Compound; Space group; Functional; Remark; Result
Li4GdTcO6 (lithium gadolinium technetium oxide); C2; DFT-HSE06; -; calculated least direct gap 1.92 eV
Cs3RbCd2H8 (cesium rubidium cadmium hydride); P-3m1; DFT-HSE06; -; "calculated least direct gap 4.77 eV; calculated band gap with spin-orbit coupling 4.52 eV"
TbHI2; R3m; r2SCAN+rVV10; 4f levels left out; "calculated least direct gap 3.55 eV; calculated band gap with spin-orbit coupling 3.03 eV; calculated least direct gap with spin-orbit coupling 3.37 eV"
ThTe2; P-3m1; DFT-HSE06; -; calculated least direct gap 2.25 eV
PtAl2Br8 (platinum aluminum bromide); C2/m; DFT-HSE06; -; "calculated least direct gap 3.34 eV; calculated band gap with spin-orbit coupling 3.15 eV; calculated least direct gap with spin-orbit coupling 3.15 eV"
Ba5Bi5O13 (barium bismuth oxide); C2; DFT-HSE06; -; "calculated least direct gap 0.99 eV; calculated band gap with spin-orbit coupling 0.97 eV; calculated least direct gap with spin-orbit coupling 0.97 eV"
KMnCrCl5 (potassium manganese chromium chloride); C2/c; DFT-HSE06; -; calculated least direct gap 3.14 eV
InCrSe3 (indium chromium selenide); Cmc21; DFT-HSE06; -; calculated least direct gap 1.62 eV
LaCu3S3 (lanthanum copper sulfide); P-31m; DFT-HSE06; -; "calculated least direct gap 2.36 eV; calculated band gap with spin-orbit coupling 2.03 eV"
Cs2U3ReO12 (cesium uranium rhenium oxide); R-3m; DFT-HSE06; -; calculated least direct gap 2.35 eV
K3CeP2; Ibam; r2SCAN+rVV10; -; calculated least direct gap 0.78 eV
Bi3SbTe6; Cm; DFT-HSE06; -; calculated least direct gap 0.79 eV